* CCuNSe (space group P63mc, No. 186): DFT-LDA unit cell volume (8 atoms) 146.7 Å³